PBEsol+DMFT gives Co3 Rh1 (Pm3̄m, No. 221) a Sommerfeld coefficient γ of 46.92 mJ/(mol K²).
PBEsol+DMFT predicts that the (110) surface of Zr2Co2Sn (Cmmm) (3.7 Å film) has a Sommerfeld coefficient γ of 15.615 mJ/(mol K²).
PBEsol+DMFT gives Se3 Te1 V2 (P6̄m2, No. 187) a Sommerfeld coefficient γ of 35.730 mJ/(mol K²).
PBEsol+DMFT predicts that Ga1 La1 Ni2 (P6₃/mmc, No. 194) has a Sommerfeld coefficient γ of 9.820 mJ/(mol K²).
PBEsol+DMFT gives Ag3 Co4 (R3̄m, No. 166) a Sommerfeld coefficient γ of 114.10 mJ/(mol K²).
PBEsol+DMFT gives Mg1 Rh2 Y2 (Immm, No. 71) (at 6 GPa) a Sommerfeld coefficient γ of 6.810 mJ/(mol K²).
PBEsol+DMFT predicts that B2 Fe1 Os2 Zr1 (Cmmm, No. 65) has a Sommerfeld coefficient γ of 22.908 mJ/(mol K²).
PBEsol+DMFT gives tricobalt nitride (Co3N) (P6₃22, No. 182) (+0.75% uniaxial strain along [0001]) a Sommerfeld coefficient γ of 44.84 mJ/(mol K²).